At the r2SCAN level, rhombohedral Pd<sub>3</sub>NiS in R-3c, #167 shows a cell volume V (hexagonal axes) of 411.6 Å³, a number of atoms in the cell of 30 and a volume per atom of 13.72 Å³.
At the r2SCAN level, trigonal Zn<sub>3</sub>N<sub>2</sub> in P-3m1, #164 shows a cell volume V of 194.1 Å³, a number of formula units Z of 3 and a volume per atom of 12.94 Å³.